compound  symmetry  case  method  remark  result
Mn₂C  Pnnm  -  r²SCAN  -  volume per atom 11 Å³/atom
Mn₄SiO₄(TeO₃)Cl₂  P2₁/m  -  r²SCAN+U+rVV10  -  Mn 3d PDOS per atom integrated over occupied states 5.2; barycentre of the filled part of the Mn 3d band referenced to the valence band edge Ev -2.43 eV; Si 3p PDOS per atom integrated over occupied states 0.9; barycentre of the filled part of the Si 3p band referenced to the valence band edge Ev -5.29 eV; O 2p PDOS per atom integrated over occupied states 5.2; barycentre of the filled part of the O 2p band referenced to the valence band edge Ev -3.93 eV
NaPbTi₂O₆  C2/c  -  r²SCAN  -  Pb 6s PDOS per atom integrated over occupied states 1.4; occupied Pb 6s band center relative to the Fermi level -6.70 eV; Pb 6p PDOS per atom integrated over occupied states 0.9; occupied Pb 6p band center relative to the Fermi level -4.79 eV; Ti 3d PDOS per atom integrated over occupied states 2.0; occupied Ti 3d band center relative to the Fermi level -4.28 eV
YPd₂Cu₃  P6/mmm  -  r²SCAN  -  Y-site Vzz 11.5 ×10²¹ V/m²; asymmetry parameter of the electric field gradient at Y 0.00; Pd-site Vzz -5.69 ×10²¹ V/m²; asymmetry parameter of the electric field gradient at Pd 0.00; magnitude of CQ(Pd) 90.9 MHz; highest ν_NQR(Pd) 27.3 MHz
HfTiC  P3m1  -  r²SCAN  -  lightness (L*) 65; color coordinate a* 10; yellowness (b*) -5; metric chroma C*ab 11
MgNi₂  Fd3̄m  -  r²SCAN  -  second-order elastic constant C11 214 GPa; second-order elastic constant C12 101 GPa; second-order elastic constant C44 83.6 GPa
Cd2Re2O7  Fd-3m  -  r²SCAN  -  second-order elastic constant C11 282 GPa; second-order elastic constant C12 126 GPa; second-order elastic constant C44 98.6 GPa
Mg₃HgCd₂Sb₁₂  C2  temperature: 300  Boltzmann equation in r²SCAN+rVV10  -  lattice thermal conductivity (κxx + κyy + κzz)/3 at 300 K (r2SCAN, BTE) 1.05 W/mK; lowest directional κL at 300 K (r2SCAN, phonon BTE) 0.80 W/mK; κL,max/κL,min at 300 K (r2SCAN, BTE) 1.56; mean ratio of phonon line width to phonon frequency at 300 K (DFT-BTE, r2SCAN) 3.03 %
BaSr2Ga2Al3  P63/mmc  Hg substituting for Ga, 1 in 8  r²SCAN+D3(BJ)-ATM  -  N(E) within ~0.4 eV of EF 0.387 states/eV per atom
Ti₅Mn₂In₃  P4/mmm  -  r²SCAN  -  net spin moment 0.0 μ_B/atom
BaTeS₃  Pnma  Ba self-interstitial (Baᵢ)  HSE06  further charges may be stable  ε(+2/0) − Ev 1.55 eV; Ec − ε(+2/0) 1.13 eV
Cu₂HfP₂  P3̄m1  -  HSE06  -  N(E) within ~0.2 eV of EF 0.075 states/eV per atom
Zr₅Bi₃N  P6₃/mcm  -  r²SCAN  -  calculated band-gap energy (incl. SOC) 0.00 eV
ZnCd₂C₃N₆  C2/m  at 16 GPa  HISS+SOC  -  calculated energy band gap 4.1 eV
La₄Bi₃Se  P2/c  -  r²SCAN+rVV10, with independent particles  -  film extinction coefficient at 193 nm 2.29; index of refraction of the film at 193 nm 1.45
trigonal MgI₂(0001)/monoclinic Te₂O₅(001)  -  -  r²SCAN+rVV10  -  work of separation (WoS) 0.184 J/m2; minimum interfacial distance 3.29 Å; interfacial dipole shift -0.202 eV